Computed values

ordered Mg0.5Hg0.25Zn0.25S (space group Cm) was studied in DFT (PBEsol), where its average distance from the Mg site to the atoms in its nearest-neighbour shell equals 2.527 angstrom.